DFT-PBEsol predicts that Na2ScO6Cl (R-3) has a volume per atom of 10 Å3/atom.